{"formula": "chalcopyrite-type BeSiP2", "case": "V_P", "xc": "r2SCAN with HSE06 band edges", "emission width at 300 K (hole capture at charge 0) [eV]": 0.25}
{"formula": "Zr4TiN5", "sg": "I4/m", "case": "H_i", "xc": "r2SCAN", "binding energy of one added H atom [eV]": -1.47, "volume that one added H atom takes up [Å³]": 2.5, "change of the cell's net moment with one H atom added [μB]": 0.00}
{"formula": "rubidium hexafluoroiridate(V) (RbIrF6)", "sg": "R-3m", "xc": "HSE06", "calculated band gap [eV]": 2.0}
{"formula": "Ni5GaS", "sg": "P4/mmm", "xc": "r2SCAN", "interband ε2 (3 eV)": 8.0, "interband ε2 (5 eV)": 7.2}
{"formula": "BaAu2Ga3", "sg": "P6/mmm", "xc": "r2SCAN", "electrons per atom (filled shells, Ba 5p)": 6.0, "band centre from the Fermi level (filled shells, Ba 5p) [eV]": -13.48, "electrons per atom (filled shells, Au 5d)": 9.6, "band centre from the Fermi level (filled shells, Au 5d) [eV]": -4.94, "electrons per atom (filled shells, Ga 4s)": 1.3, "band centre from the Fermi level (filled shells, Ga 4s) [eV]": -6.20}
{"formula": "amorphous LaAlO3", "case": "Sb on Al's site", "xc": "HSE06", "remark": "this method missed its lab check; a learned potential made the glass", "standard deviation over sites of the vertical level above valence band (charge +2 to +1) [eV]": 0.25, "standard deviation over sites of the vertical level above valence band (charge +1 to +2) [eV]": 0.42, "standard deviation over sites of the vertical level above valence band (charge +1 to 0) [eV]": 0.30, "standard deviation over sites of the vertical level above valence band (charge 0 to +1) [eV]": 0.20, "standard deviation over sites of the vertical level above valence band (charge -1 to 0) [eV]": 0.50}
{"formula": "Mo3Ag4Cu", "sg": "P2/m", "xc": "SevenNet-0 (machine-learned potential)", "remark": "without LO-TO splitting", "highest zone-center phonon [cm-1]": 214}
{"formula": "MgLaNS", "sg": "P4/mmm", "xc": "PET-OMat-S+D3(BJ) (machine-learned potential)", "lowest optical phonon at the zone centre (negative if imaginary) [cm⁻¹]": -295.7}